{"compound": "Ba2Mg3O5", "space_group": "P4/nmm", "method": "r²SCAN", "unit cell volume [Å³]": 280.2, "number of formula units Z": 2, "volume per atom [Å³]": 14.01}
{"compound": "InPbTe", "space_group": "R-3m", "method": "rVV10", "cell volume V (hexagonal axes) [Å³]": 711.9, "number of atoms in the cell": 18}
{"compound": "Ta2Nb2Pt", "space_group": "Cm", "method": "GGA-PBEsol", "cell volume V [Å³]": 168.9, "number of atoms in the cell": 10}
{"compound": "Ti28Au12Si2C21", "space_group": "P-3", "method": "r²SCAN", "unit cell volume [Å³]": 795.1, "number of formula units Z": 1}
{"compound": "Pr2W3O12", "space_group": "C2/c", "method": "HSE", "cell volume [Å³]": 1020, "number of formula units Z": 4, "volume per atom [Å³]": 15.00}
{"compound": "zinc-blende SiGe", "space_group": "F-43m", "method": "PET-MAD-S 1.6 (machine-learned potential)", "unit cell volume [Å³]": 171.3, "number of atoms in the cell": 8}
{"compound": "TaNb2CuAl7", "space_group": "Cm", "method": "PET-OMAD-S (machine-learned potential)", "unit cell volume (22 atoms) [Å³]": 343.0, "volume per atom [Å³]": 15.59}
{"compound": "RhCuAl4", "space_group": "I422", "method": "GGA-PBEsol", "unit cell volume [Å³]": 178.6, "number of atoms in the cell": 12, "volume per atom [Å³]": 14.88}
{"compound": "Zr8OsW15O64", "space_group": "R3", "method": "r²SCAN", "cell volume V (hexagonal axes) [Å³]": 4683, "number of formula units Z": 3}
{"compound": "In2O3", "space_group": "R3m", "method": "GGA-PBEsol", "conventional cell volume (hexagonal axes, Z = 3) [Å³]": 199.9}
{"compound": "In3AlAs4", "space_group": "Fmm2", "method": "GGA-PBEsol", "unit cell volume [Å³]": 853.5, "number of atoms in the cell": 32, "volume per atom [Å³]": 26.67}
{"compound": "M-DyTaO4", "method": "r²SCAN", "volume of the conventional unit cell (Z = 4) [Å³]": 293.0}
{"compound": "Pt7AlGe2", "space_group": "I4/mmm", "method": "PET-OMat-S (machine-learned potential)", "unit cell volume (Z = 2) [Å³]": 325.4}
{"compound": "Ca6MgNiSn", "space_group": "Immm", "method": "r²SCAN", "unit cell volume [Å³]": 1113, "number of atoms in the cell": 36}
{"compound": "CsCaZnCl5", "space_group": "C2/c", "method": "r2SCAN+rVV10", "unit cell volume (32 atoms) [Å³]": 982.7}
{"compound": "Hf3AlC2 MAX phase", "method": "r2SCAN+rVV10", "conventional cell volume (12 atoms) [Å³]": 181.9, "volume per atom [Å³]": 15.16}